We ran HSEsol on orthorhombic Mg2Cu [Fddd] and found that its conventional cell volume is 853.4 Å³ and its number of atoms in the cell is 48. When monoclinic Sr2Mg5Zn4 [C2/m] is calculated with r2SCAN meta-GGA, the unit cell volume is 550.4 Å³ and the number of formula units Z is 2. We ran r2SCAN meta-GGA on rock-salt lutetium monosulfide and found that its volume of the unit cell is 153.2 Å³ and its number of formula units Z is 4. When tetragonal Si3Sn [P-4m2] is calculated with MACE-MPA-0 (machine-learned potential), the unit cell volume is 95.91 Å³, the number of formula units Z is 1 and the volume per atom is 23.98 Å³. When tetragonal Ni5SiP [P4/mmm] is calculated with r2SCAN meta-GGA, the conventional cell volume is 76.38 Å³ and the number of atoms in the cell is 7. We ran revPBE+D3 on NbMn2 [P63/mmc] and found that its unit-cell volume (Z = 4) is 153.0 Å³ and its volume per atom is 12.75 Å³. When triclinic Sr5Ca3Ru2N8 [P1] is calculated with SevenNet-0 (machine-learned potential), the volume of the unit cell is 319.7 Å³ and the number of formula units Z is 1. When orthorhombic La2ScGe2 [Immm] is calculated with DFT-LDA, the unit cell volume (10 atoms) is 249.6 Å³ and the volume per atom is 24.96 Å³. When tetragonal SrPbTi2O6 [P4/mmm] is calculated with LAK, the unit cell volume is 123.9 Å³ and the number of atoms in the cell is 10. When MnRuP2 [P21/m] is calculated with DFT (PBEsol), the volume of the conventional unit cell is 96.27 Å³ and the number of formula units Z is 2. When ThCr2Si2-type SrCo2P2 [I4/mmm] is calculated with MACE-MPA-0 (machine-learned potential), the unit cell volume (10 atoms) is 167.6 Å³ and the volume per atom is 16.76 Å³. We ran r2SCAN meta-GGA on hexagonal zinc selenide [P63/mmc] and found that its conventional cell volume is 75.84 Å³ and its number of formula units Z is 2.